DFT results

In₆Se₇ (space group P2₁/m), temperature: 600, bands: hse06 | Boltzmann transport with scattering in proportion to the density of states (r2SCAN's bands fitted to HSE06's, with spin-orbit coupling) | Seebeck coefficient S at 600 K and zero doping for a scattering rate proportional to the density of states -110 μV K⁻¹